First-principles data

Q: What does r2SCAN give for La2YGaO6 in P21/c?
A: The unit-cell volume (Z = 2) is 271.0 Å³.

Q: What does r2SCAN give for SrAsP in Pna21?
A: The conventional cell volume is 352.8 Å³ and the number of formula units Z is 4.

Task: estimate the PBEsol result for SrFeSn3 in I4mm.
Answer: volume of the unit cell 242.6 Å³ and number of formula units Z 2

Task: estimate the r2SCAN result for Ba2GdSbO6 in Fm-3m.
Answer: cell volume V 612.9 Å³ and number of atoms in the cell 40